Al4ZrC4 (space group P-3m1), dilute H impurity; DFT-r2SCAN; C-site substitutional solution enthalpy of H: 0.14 eV; ΔH_sol(H on C site) at saturation: 0.46 eV; H_C defect relaxation volume ΔV_rel: 1.3 Å^3